Crystal, Symmetry, Method, Remark, Result
ZnAl₂, P3̄m1, r2SCAN+D4, -, total spin moment 0.00 μB/formula unit
BaVF₆, R3̄m, PBEsol+U+SOC, another spin order may be lower, net magnetic moment per f.u. 1.00 μB
NbV2Ga, Fm-3m, DFT (r2SCAN), -, total magnetic moment per formula unit 0.00 μB
NpB₂C, R3̄m, DFT-PBEsol, other calculations of this phase find no net moment, magnetic moment per formula unit 3.08 μB